We ran r²SCAN on Al2Sc4O [I4/mmm] and found that its cell volume V (14 atoms) is 272.7 Å³.

We ran r²SCAN on Co9MoTa2 [P4/mmm] and found that its cell volume V (12 atoms) is 139.8 Å³.

When Al2PtRu [P4/mmm] is calculated with N12, the volume of the conventional unit cell (4 atoms) is 53.96 Å³.

We ran GGA-PBEsol on rocksalt PbS and found that its conventional cell volume is 205.7 Å³ and its number of atoms in the cell is 8.

When MoPt2-type VPt2 [Immm] is calculated with MACE-MPA-0 (machine-learned potential), the unit cell volume (6 atoms) is 88.18 Å³ and the volume per atom is 14.70 Å³.

We ran r2SCAN+rVV10 on InCu2BiTe4 [P1] and found that its conventional cell volume (Z = 8) is 1885 Å³ and its volume per atom is 29.46 Å³.

When CoBe3CuO5 [P63mc] is calculated with r2SCAN+U, the unit-cell volume (Z = 2) is 160.0 Å³.

We ran HSE on Na10AsPO8Te2 [P-4m2] and found that its volume of the unit cell is 431.2 Å³ and its number of formula units Z is 1.

When Al2MoTi3 [P-3m1] is calculated with r²SCAN, the volume of the unit cell (Z = 1) is 95.64 Å³ and the volume per atom is 15.94 Å³.

We ran r²SCAN on CoTm2Ce [Pnma] and found that its unit-cell volume is 397.1 Å³ and its number of formula units Z is 4.

We ran r2SCAN+rVV10 on SnPbBa [P63mc] and found that its unit cell volume is 225.5 Å³ and its number of atoms in the cell is 6.

When BaCaTiSe4 [P4/nbm] is calculated with GGA-PBEsol, the unit cell volume (Z = 2) is 467.3 Å³ and the volume per atom is 33.38 Å³.

We ran r²SCAN on Hf3C2As2 [P-3m1] and found that its volume of the unit cell (Z = 1) is 110.0 Å³ and its volume per atom is 15.72 Å³.

When Ga3Zn5La2 [P-4m2] is calculated with GGA-PBEsol, the volume of the conventional unit cell (Z = 1) is 189.7 Å³.

We ran GFN1-xTB (tight binding) on rocksalt TiN [Fm-3m] and found that its volume of the conventional unit cell (Z = 4) is 73.50 Å³.

When SnInSr [P63mc] is calculated with GGA-PBE, the unit cell volume (Z = 2) is 198.5 Å³ and the volume per atom is 33.08 Å³.

We ran revTPSS on Sn2CdCa [P4/mmm] and found that its volume of the unit cell (4 atoms) is 99.34 Å³.

We ran r2SCAN+rVV10 on RuNaO3 [C2/m] and found that its conventional cell volume (20 atoms) is 264.2 Å³.

We ran N12 on Cu5Rh [P2/m] and found that its cell volume V (6 atoms) is 72.02 Å³ and its volume per atom is 12.00 Å³.

When Ge3Si6C [Cm] is calculated with GGA-PBEsol, the cell volume V is 375.8 Å³ and the number of atoms in the cell is 20.

We ran SevenNet-0 (machine-learned potential) on Ni3FeP2 [C2/c] and found that its unit-cell volume is 274.2 Å³, its number of atoms in the cell is 24 and its volume per atom is 11.42 Å³.

We ran HSE on TiCu2Ag2S4 [I-42m] and found that its cell volume V is 366.0 Å³, its number of formula units Z is 2 and its volume per atom is 20.33 Å³.

When Re2VB4 [Immm] is calculated with GGA-PBE, the unit cell volume (14 atoms) is 128.5 Å³ and the volume per atom is 9.180 Å³.

When SnZrO4 [P-421m] is calculated with HSE, the unit cell volume is 148.9 Å³, the number of formula units Z is 2 and the volume per atom is 12.41 Å³.